{"compound": "In4AsP3 strained by +1.75%", "method": "VASP (HSE06, coarse mesh)", "direct electron Auger coefficient Cn (log10) [cm⁶/s]": -30.30, "min(EX, EL) − EΓ [eV]": 0.897}